r²SCAN+rVV10 predicts that C10H22Br2N2 (C2/c, monoclinic) has a shear modulus μ of 4.7 GPa, an elastic modulus (E) of 12.6 GPa, a Poisson's ratio σ of 0.34, a density of 1.67 g/cm³, a bulk modulus (K) of 12.2 GPa and a universal anisotropy index (5G_V/GR + KV/KR − 6) of 1.8.